Simulation summary

| crystal | space group | system | functional | remark | result |
|---|---|---|---|---|---|
| tetragonal In5Y4Ba | P4/mmm, no. 123 | - | DFT (r2SCAN) | - | bulk modulus 51 GPa |
| monoclinic Y2LaSrSe4 | P2/m, no. 10 | - | r²SCAN+rVV10 | - | colour CIELAB (L*) 60; colour CIELAB (a*) 13; colour CIELAB (b*) 50; colour CIELAB (C*) 52 |
| monoclinic LaAsP4 | P2_1/m, no. 11 | for T = 600 K | DFT (r2SCAN) | - | lattice thermal conductivity 2.1 W/(m K); isotopically pure lattice thermal conductivity 2.1 W/(m K); lattice thermal conductivity in 100 nm grains 1.5 W/(m K); lattice thermal diffusivity 1.2 mm²/s; isochoric heat capacity 1.73 MJ/(m³ K); heat capacity weighted anharmonic linewidth percent of frequency 2.7 |
| YPt7Sb2P2 | I4/mmm | - | DFT (r2SCAN) | - | states at Fermi level with spin-orbit coupling 0.30 per eV per atom |
| cubic ordered Ga0.75Al0.25Sb | P-43m, no. 215 | (1 1 0) surface plane, outermost layer Ga2Sb2, subsurface GaAlSb2, from the bulk band edges | r²SCAN+rVV10 | - | surface electron affinity 4.05 eV |
| monoclinic Cu4Mg2SiGeS6Se2 | Cm, no. 8 | P = 10 GPa | DFT (r2SCAN) | - | volume 17.7 Å³ per atom |
| orthorhombic Ce2S3F | Ibam, no. 72 | - | DFT (r2SCAN) | - | nearest neighbours (Ce–F) 2.37 Å; nearest neighbours (Ce–S) 2.77 Å |
| Ba2AgGa7 | P-4m2 | no spin | DFT (r2SCAN) | - | shear modulus 30.2 GPa; Young's modulus 76.4 GPa |
| wurtzite-stannite MnCu2SiSe4 | - | - | DFT (r2SCAN) | - | largest spin moment within a sphere 4.27 μB; best other order less best altermagnet -4.8 meV per magnetic atom |
| rhombohedral AgBS2 | R3c, no. 161 | hydrogen interstitial defect, at the defect's most favorable μ limit | r²SCAN with HSE06 band edges | - | formation energy with Fermi level at valence band top (charge +1) 0.33 eV; formation energy with Fermi level at valence band top (charge 0) 2.38 eV; formation energy with Fermi level at valence band top (charge -1) 2.70 eV |
| Ag2BiV3S6 | P-62m | - | hybrid DFT (HSE06) | - | sizes of the largest moments within atomic spheres (V) 1.21 μB; sizes of the largest moments within atomic spheres (S) 0.12 μB |
| monoclinic GaIn3Pt | C2/m, no. 12 | - | DFT (r2SCAN) | - | mean Bader charge (Pt) -1.30 e; mean Bader charge (In) 0.32 e; mean Bader charge (Ga) 0.34 e |
| monoclinic Ga2TeS2 | Cc, no. 9 | gallium vacancy defect, crystallographic site 4a located at 0, 0.07, 0 | r²SCAN+rVV10 with HSE06 band edges | further charges may be stable | transition level above valence band (+1/0) 0.58 eV; transition level below conduction band (+1/0) 1.94 eV; transition level above valence band (0/-1) 0.93 eV; transition level below conduction band (0/-1) 1.59 eV; transition level above valence band (-1/-2) 1.51 eV; transition level below conduction band (-1/-2) 1.02 eV |
| Al4InNPAs3 | Cm | - | DFT-PBEsol | - | electron effective mass 0.12 electron masses |
| C6H7BrN2O3Pb | P21/c | - | r²SCAN+rVV10 | - | electron effective mass 14.00 electron masses |
| orthorhombic CuIr5Sc6 | Cmmm, no. 65 | - | DFT (r2SCAN) | - | volume 16.6 Å³ per atom |
| orthorhombic CoPTe | Pmn2_1, no. 31 | (1 0 0) surface plane, film thickness 5.4 Å | DFT (r2SCAN) | - | surface energy 1.08 J/m² |
| monoclinic ZnGaInO4 | P2/m, no. 10 | magnesium-tungsten pair (Mg(Zn)–W(In)), ordered mixed crystal | hybrid DFT (HSE06) | Mg_Zn–W_In(+3) may not be converged; W_In(+3) may not be converged | binding energy (positive if they attract) (Mg_Zn(0) + W_In(+3) → Mg_Zn–W_In(+3)) 0.03 eV |
| SrNiAs | P63/mmc | - | DFT (r2SCAN) | - | plasma frequency 4.16 eV; rms Fermi velocity 4.59 ×10⁵ m/s; resistivity times mean free path 15.3 ×10⁻¹⁶ Ω m²; lowest plasma frequency 0.96 eV; highest plasma frequency 5.05 eV; resistivity times mean free path along best axis 10.6 ×10⁻¹⁶ Ω m² |
| monoclinic Zn2Cd2Te3Se | C2, no. 5 | p-type conduction | HSE06 + SOC | - | Seebeck coefficient at 900 K (doping 1e+18 per cm³) 622 μV/K; Seebeck coefficient at 900 K (doping 1e+19 per cm³) 425 μV/K; Seebeck coefficient at 900 K (doping 1e+20 per cm³) 237 μV/K; Seebeck coefficient at 900 K (doping 1e+21 per cm³) 93 μV/K |
| tetragonal MnSr2S2F2 | P-4m2, no. 115 | - | DFT (r2SCAN) | - | energy above hull 22 meV/atom; cohesive energy 4.89 eV/atom; density 4.03 g/cm³ |
| TbCo9Si2 | I41/amd | - | DFT (r2SCAN) | - | electrons per atom (filled shells, Tb 5d) 2.3; band centre from the Fermi level (filled shells, Tb 5d) -2.78 eV; electrons per atom (filled shells, Co 3d) 7.8; band centre from the Fermi level (filled shells, Co 3d) -2.56 eV; electrons per atom (filled shells, Si 3p) 3.2; band centre from the Fermi level (filled shells, Si 3p) -4.78 eV |
| trigonal Hf4Pb2N3 | P-3m1, no. 164 | - | DFT (r2SCAN) | - | calculated band gap 0.00 eV |
| Ca2MgAu7 | P-4m2 | - | DFT (r2SCAN) | - | resistivity times mean free path along worst axis 19.4 ×10⁻¹⁶ Ω m² |